With r²SCAN, we obtain for Al3Sc2Zn3 [Pmmm] a plasma frequency of 5.23 eV, a rms Fermi velocity of 6.41 ×10⁵ m/s, a resistivity times mean free path of 12.4 ×10⁻¹⁶ Ω m², a lowest plasma frequency of 4.77 eV, a highest plasma frequency of 5.55 eV and a resistivity times mean free path along best axis of 10.7 ×10⁻¹⁶ Ω m².